First-principles data

YCoIr4 intermetallic [Cmmm] by DFT (r2SCAN) => longest Co–X distance (X = first-shell neighbor) 2.556 Å